Calculated properties

1. GaCsS₂-mC16: r2SCAN+rVV10 density 3.67 g/cm³, cohesive energy 3.73 eV/atom
2. T12-silicon: LAK density 2.22 g/cm³, energy above competing phases 62 meV/atom [experiment: Si (diamond cubic, Fd-3m): density = 2329 kg/m³ (298 K)]
3. Pb₂LiCsTe₃ [R3m]: DFT (r2SCAN) density 6.08 g/cm³, energy above competing phases 18 meV/atom, cohesive energy 2.91 eV/atom
4. (SeO2)(Cl2)2 [Fdd2]: r2SCAN+D4 density 2.51 g/cm³, energy above competing phases 116 meV/atom
5. Cs2KOsO6 [P-421m]: DFT (r2SCAN) density 5.25 g/cm³, cohesive energy 4.18 eV/atom
6. ZnPtY [Pnma]: DFT (r2SCAN) density 9.98 g/cm³, energy above competing phases -68 meV/atom, cohesive energy 4.80 eV/atom, states at Fermi level 0.48 per eV per atom
7. half-Heusler lithium zinc phosphide, +1% uniaxial strain parallel to [001]: DFT-PBEsol density 3.762 g/cm³, mean distance to the nearest neighbour 2.456 Å, shortest distance from Zn to its first shell of neighbours 2.456 Å, longest distance from Zn to its first shell of neighbours 2.456 Å
8. SnRhZrLi [F4̄3m]: DFT (r2SCAN) density 7.94 g/cm³, energy above competing phases -118 meV/atom, cohesive energy 4.82 eV/atom